Calculations on cubic WMgBa2S6 (Fm-3m) with TPSS (remark: doubtful: it includes the strain energy of another functional's geometry) yield a heat of formation of -1.30 eV/atom.

Calculations on tetragonal Al5RhLu (P4/mmm) with PBE yield a heat of formation of -0.60 eV/atom.

With r2SCAN, we obtain for orthorhombic rubidium tetrafluorobromate (Amm2) a heat of formation of -1.71 eV/atom.

Calculations on cubic BeLiGe (F-43m) with r2SCAN yield a heat of formation of -0.03 eV/atom.